DFT (r2SCAN) run on Mg₅Ag₆Au [Immm] finished: formation energy from the elements = -0.20 eV per atom